Computed values

| Crystal | Space group | Theory | T_lum (film thickness 10 nm) [%] | Width of the energy range where the principal components of Re ε differ in sign [eV] | Absorptive part ε_2 of the interband dielectric function averaged from 800 to 2500 nm |
|---|---|---|---|---|---|
| Fr₂EuF₄ | #139 | DFT-r2SCAN | 95 | 0.00 | 0.11 |
| Ca3Ag2 | Immm | DFT-r2SCAN | 53 | 0.00 | 25 |
| ordered ScHf₀.₇₅Ti₀.₂₅N₂ | #166 | DFT-r2SCAN | 87 | 0.00 | 5.5 |
| Ca₂InSbN | #123 | DFT-r2SCAN | 23 | 0.53 | 7.3 |